Calculated properties

Formula & Symmetry & Case & Functional & Remark & Result & experimental value \\
\hline
SrGeO3 & P-1 & - & r2SCAN meta-GGA & - & dimensionless Fröhlich coupling strength for electrons 2.56; e⁻ polaron binding energy 128 meV; electron polaron mass 0.72 mₑ; effective LO phonon energy ħω_LO 48 meV & - \\
cubic AlP (110)/tetragonal CuAlSe$_2$ (110) interface, fit 2 & - & - & r2SCAN+rVV10 with HSE06 band edges & this method missed its lab check & valence band offset (AlP relative to CuAlSe$_2$) -0.30 eV; conduction band offset (AlP relative to CuAlSe$_2$) -0.35 eV & - \\
La$_2$GaSi$_3$ & Imm2, no. 44 & - & r2SCAN meta-GGA & - & average volume per atom 22.2 Å3/atom & - \\
ordered W$_{0.25}$Mo$_{0.75}$TeS & P-6m2, no. 187 & at 300 K & r2SCAN+rVV10 & - & 3rd-order/2nd-order force ratio in percent for thermal displacements with classical statistics 13; four-phonon share of heat-carrying phonon scattering in per cent 4; off-diagonal contribution to lattice thermal conductivity in percent 0.00 & - \\
K$_3$Ce$_2$VSe$_6$ & C2/m, no. 12 & - & r2SCAN+rVV10 & - & average volume per atom 28.3 Å3/atom & - \\
K$_2$SrCd$_2$S$_4$ & C2/m, no. 12 & - & r2SCAN+rVV10 & - & calculated minimum direct band gap 2.02 eV & - \\
C$_2$HN$_7$O$_6$ & P2$_1$/c, no. 14 & - & HSE06 hybrid DFT & - & calculated minimum direct band gap 4.81 eV & - \\
amorphous HfO2 on 4H-SiC & - & - & r2SCAN with hybrid band edges & a learned potential made the glass & hole injection barrier 2.044 eV & the interface of SiC with HfO2 (amorphous): valence band offset = 1.74 eV (in size, film, approximate) \\
HgSnTeO6 & P-31c & - & r2SCAN meta-GGA & - & m$_n$* parallel to the (001) plane 0.22 mₑ; electron effective mass along c 0.23 mₑ & - \\
CaCuSn$_2$ & P2$_1$/m, no. 11 & - & r2SCAN meta-GGA & - & ħω_p (intraband, unscreened) 4.91 eV; lowest principal unscreened plasma frequency 2.46 eV; lowest-energy plasmon 12.58 eV; solar absorptance at zero transmittance 44 %; T$_{vis}$ of a 10 nm film 25 %; width of the hyperbolic region 0.00 eV & - \\
Rb$_2$CoPd$_2$S$_4$ & Fmmm, no. 69 & - & r2SCAN+rVV10 & - & spacing between the uppermost valence band and the next one of like spin 0.26 eV & - \\
Ca2Pt4Zn3Al & P-4m2 & - & r2SCAN meta-GGA & - & ω$_p$ 4.50 eV; Fermi velocity v$_F$ (rms) 6.58 ×10⁵ m/s; ρ$_{0λ}$ product 17.0 ×10⁻¹⁶ Ω m²; lowest free-carrier plasma energy 4.07 eV; maximum plasma frequency 4.71 eV; product of bulk resistivity and mean free path (ρ$_{0λ}$) along the optimal axis 15.4 ×10⁻¹⁶ Ω m² & - \\